Calculated properties

Calculations on alpha-P3N5 in C2/c with GW (G0W0@r²SCAN) yield a calculated min. direct gap of 6.23 eV, a quasi-particle pole strength at the valence band top of 0.80 and a Z factor at the conduction band edge of 0.83.
Calculations on PbPtLuLi in F-43m with hybrid DFT (HSE06) yield a calculated min. direct gap of 0.42 eV, a calculated Eg (with SOC) of 0.34 eV and a calculated smallest direct gap including spin–orbit coupling (SOC) of 0.34 eV.
With hybrid DFT (HSE06), we obtain for BaCa2CdCl8 in P2/m a calculated min. direct gap of 5.56 eV and a calculated Eg (with SOC) of 5.54 eV.
With hybrid DFT (HSE06), we obtain for InBe3PS3 in R3m a calculated min. direct gap of 2.96 eV and a calculated Eg (with SOC) of 2.95 eV.
With G0W0@r²SCAN, we obtain for chalcopyrite CdSnP2 in I-42d (on the r2SCAN+rVV10 structure) a calculated min. direct gap of 1.17 eV. As measured, it has a band gap of 1.15 eV (chalcopyrite).
With hybrid DFT (HSE06), we obtain for FrSmSe2O8 in P-3 (remark: 4f levels left out) a calculated min. direct gap of 6.14 eV, a calculated Eg (with SOC) of 6.08 eV and a calculated smallest direct gap including spin–orbit coupling (SOC) of 6.08 eV.
Calculations on ThFr2O3 in C2/m with hybrid DFT (HSE06) yield a calculated min. direct gap of 3.77 eV, a calculated Eg (with SOC) of 3.56 eV and a calculated smallest direct gap including spin–orbit coupling (SOC) of 3.65 eV.
Calculations on RuAsTe in P2_1/c with DFT (r2SCAN) yield a calculated min. direct gap of 0.72 eV.
With hybrid DFT (HSE06), we obtain for AgInTiTe3 in P21/m a calculated min. direct gap of 0.26 eV, a calculated Eg (with SOC) of 0.19 eV and a calculated smallest direct gap including spin–orbit coupling (SOC) of 0.30 eV.
With hybrid DFT (HSE06), we obtain for Li2(OH)Cl (lithium hydroxychloride) in Pnma a calculated min. direct gap of 6.89 eV and a calculated Eg (with SOC) of 6.89 eV.
Calculations on C20H14ClNO3 in P-1 with r²SCAN+rVV10 yield a calculated min. direct gap of 2.72 eV.
Calculations on C6H6N4 in P21/c with hybrid DFT (HSE06) yield a calculated min. direct gap of 4.63 eV and a calculated Eg (with SOC) of 4.61 eV.